1. As8O11 [P1]: hybrid DFT (HSE06) conventional cell volume (19 atoms) 366.5 Å³
2. HgMg3Se8Zn4 [P3m1]: hybrid DFT (HSE06) unit cell volume 401.3 Å³, number of formula units Z 1, volume per atom 25.08 Å³
3. MoN2V [P-3m1]: PET-OMat-S (machine-learned potential) conventional cell volume 37.58 Å³, number of atoms in the cell 4
4. Al13Ru4 [C2/m]: DFT (r2SCAN) cell volume (102 atoms) 1566 Å³
5. MgBeZn2Se4 [I-42m]: hybrid DFT (HSE06) cell volume V 354.6 Å³, number of formula units Z 2
6. Ge4La3Pd2Zn2 [Immm]: DFT (r2SCAN) conventional cell volume 471.7 Å³, number of atoms in the cell 22
7. Mo2O12Sr4V [P-1]: PBE+U volume of the conventional unit cell (Z = 1) 245.9 Å³
8. BaSnZn2 [R-3m]: rev-vdW-DF2 cell volume (hexagonal axes) 338.3 Å³, number of atoms in the cell 12
9. Cs2F6FeRb [Fm-3m]: r2SCAN+rVV10 unit cell volume (Z = 4) 765.6 Å³, volume per atom 19.14 Å³
10. FeNbO6Sr2 [Fm-3m]: r2SCAN+U conventional cell volume (40 atoms) 504.0 Å³
11. C3Nb5Ti [P31m]: SevenNet-0 (machine-learned potential) unit cell volume 127.4 Å³, number of atoms in the cell 9, volume per atom 14.16 Å³
12. Ag2CaSe2 [P-3m1]: DFT-PBEsol conventional cell volume (5 atoms) 110.8 Å³
13. Ba2MnSbSe5 [Cmc2_1]: r2SCAN+rVV10 cell volume V 1044 Å³, number of atoms in the cell 36, volume per atom 29.00 Å³
14. BaB2HfO6 [R-3]: DFT (r2SCAN) volume of the unit cell (hexagonal axes, 30 atoms) 388.0 Å³
15. STeZn2 [P3m1]: PBEsol0+SOC conventional cell volume 281.0 Å³, number of formula units Z 3
16. HgSO4 [Pmn21]: SevenNet-0 (machine-learned potential) volume of the conventional unit cell (Z = 2) 164.4 Å³
17. InSb: DFT-PBEsol unit-cell volume 277.6 Å³, number of formula units Z 4, volume per atom 34.70 Å³
18. epsilon-Cu3Sn [Cmcm]: vdW-DF-cx unit-cell volume 1120 Å³, number of atoms in the cell 80
19. SnGe4Te4Se [R3m]: r2SCAN+rVV10 cell volume (hexagonal axes, 30 atoms) 817.5 Å³
20. FeSi-type RuSi [P213]: MACE-MPA-0 (machine-learned potential) volume of the conventional unit cell 105.3 Å³, number of formula units Z 4, volume per atom 13.16 Å³
21. N2WZr [R-3m]: MACE-MPA-0 (machine-learned potential) unit cell volume (hexagonal axes) 133.9 Å³, number of atoms in the cell 12
22. Bi2CaMn2 [P-3m1]: r2SCAN+rVV10 unit cell volume 138.3 Å³, number of formula units Z 1
23. Sb2Tl [P6/mmm]: DFT (LDA) unit cell volume 82.34 Å³, number of formula units Z 1
24. HfBH [Cmcm]: DFT (r2SCAN) volume of the unit cell 113.3 Å³, number of formula units Z 4